- In2Al2AsP3 (space group P3m1): rev-vdW-DF2 cell volume 190.8 Å³, number of atoms in the cell 8
- CsLiUBr6 (space group P-31c): r²SCAN+U cell volume (18 atoms) 732.6 Å³, volume per atom 40.70 Å³